First-principles data

1T-PtSe2 (P-3m1), electrons
functional: HSE06 with spin–orbit coupling
maximum power factor per unit relaxation time (PF/τ) at 300 K: 48 ×10¹⁰ W/(m K² s)
maximum power factor per unit relaxation time (PF/τ) at 600 K: 120 ×10¹⁰ W/(m K² s)
maximum power factor per unit relaxation time (PF/τ) at 900 K: 190 ×10¹⁰ W/(m K² s)

Y2ScTe (Amm2)
functional: r²SCAN+rVV10
imaginary part of the interband dielectric function at 3 eV: 8.1
imaginary part of the interband dielectric function at 5 eV: 7.5

amorphous As34Ge29Se37
functional: r²SCAN with HSE06's shift
remark: a learned potential made the glass
n(1550 nm): 3.483

orthorhombic YGe(010)/rhombohedral CuAlO2(01-12)
functional: r²SCAN+rVV10
minimum interfacial distance: 2.23 Å
interface dipole: -0.90 eV

P42/mnm TaO2(100) on I-42d AgAlTe2(101)
functional: r²SCAN+rVV10
minimum interfacial distance: 1.81 Å
interface dipole: -0.37 eV

ZrRh2Cu (Fm-3m)
functional: DFT-PBEsol
calculated energy gap: 0.00 eV

3R-CuInO2, temperature: 300
functional: DFT (r2SCAN)
r2SCAN BTE lattice thermal conductivity along c at 300 K: 37.04 W/mK

SrZnSb (C2/m)
functional: r²SCAN+rVV10
energy separation between the two highest valence bands: 0.55 eV

InGaWO6 (P-31c)
functional: DFT (r2SCAN)
energy separation between the two highest valence bands: 0.00 eV

ScZr4Se8 (R-3m)
functional: DFT (r2SCAN)
remark: metallic, and in good metals electrons carry most of the heat
B/G ratio: 1.49
v_l: 4.43 km/s
transverse speed of sound: 2.64 km/s
average sound speed v_avg: 2.92 km/s
T_D: 300 K
κ_min: 0.65 W/mK

glassy Ga–In–Zn–O (16.3 at.% Ga, 16.3 at.% In, 9.2 at.% Zn and 58.2 at.% O)
functional: r²SCAN+rVV10
remark: a learned potential made the glass
300 K min. thermal conductivity (Cahill-Pohl): 0.94 W/mK
high-temperature minimum thermal conductivity (Cahill model): 1.0 W/mK
longitudinal speed of sound: 5.11 km/s
transverse sound velocity: 2.56 km/s

Ca3Pt4Ge4 (Immm)
functional: DFT (r2SCAN)
imaginary part of the interband dielectric function at 3 eV: 6.8
imaginary part of the interband dielectric function at 5 eV: 6.8